First-principles data

## La3Y2Co2 (C2/m)
r2SCAN results
magnetic moment per formula unit: 0.00 μB

## CsCu2I3 (Cmcm)
r2SCAN results
magnetic moment: 0.00 μB/formula unit

## K2Li2BaNiAs2S2 (Pmma)
r2SCANh results
net moment: 0.00 μB/formula unit

## Rh2Ir2Si3As (Pc)
r2SCAN results
net moment per formula unit: 0.00 μB

## BaPbZrRuO6 (P4mm)
PBE results
remark: another spin order may be lower
net moment m per formula unit: 2.15 μB

## LaPdP (P-6m2)
r2SCAN results
net moment: 0.00 μB/formula unit

## NaVP2S6 (Fdd2)
r2SCAN results
net moment: 2.0 μB/formula unit

## LaMo2O6 (P21)
r2SCAN+U results
total spin moment: 0.00 μB per formula unit

## NbMn (Cmmm)
PBE results
remark: another spin order may be lower
magnetic moment: 0.55 μB per formula unit

## Mo3O8 (C2/m)
r2SCAN+U results
net moment per formula unit: 0.00 μB

## Ca8IrBi2 (C2/m)
r2SCAN results
total spin moment: 1.36 μB per formula unit

## Be15CrO16 (P-4m2)
r2SCAN+U results
net magnetic moment: 0.00 μB per formula unit